Q: What does DFT (r2SCAN) give for LaNiO3 (R-3c)?
A: The unit cell volume (hexagonal axes, 30 atoms) is 337.8 Å³.

Q: What does DFT (r2SCAN) give for WON (P21/c)?
A: The cell volume V (12 atoms) is 121.1 Å³ and the volume per atom is 10.09 Å³.

Q: What does DFT (r2SCAN) give for LaRu2RhB2 (Cmmm)?
A: The unit cell volume is 162.6 Å³ and the number of atoms in the cell is 12.

Q: What does DFT (r2SCAN) give for BaPd2Au3 (P6/mmm)?
A: The unit cell volume is 125.0 Å³, the number of formula units Z is 1 and the volume per atom is 20.84 Å³.

Q: What does DFT-PBEsol give for KLiTaNbO6 (R3)?
A: The unit-cell volume (hexagonal axes) is 368.0 Å³, the number of atoms in the cell is 30 and the volume per atom is 12.27 Å³.

Q: What does rSCAN give for Li2In (I4/mmm)?
A: The unit-cell volume (Z = 2) is 109.3 Å³.

Q: What does r2SCAN+U give for InTiF4 (Pnma)?
A: The cell volume (48 atoms) is 781.9 Å³ and the volume per atom is 16.29 Å³.

Task: estimate the DFT-PBEsol result for Pb3Si3CGe5 (P3m1).
Answer: unit cell volume (12 atoms) 287.1 Å³ and volume per atom 23.92 Å³

Task: estimate the DFT-PBEsol result for V3Re4 (R-3).
Answer: cell volume V (hexagonal axes) 577.8 Å³ and number of atoms in the cell 42

Q: What does EAM (force field) give for PtPdCo2 (C2/m)?
A: The cell volume (8 atoms) is 104.1 Å³.

Q: What does hybrid DFT (HSE06) give for Mg2TiSiN4 (Pmn21)?
A: The unit cell volume is 182.4 Å³ and the number of formula units Z is 2.

Q: What does PET-OMat-S+D3(BJ) (machine-learned potential) give for PSI (P3m1)?
A: The unit cell volume is 72.41 Å³, the number of atoms in the cell is 3 and the volume per atom is 24.14 Å³.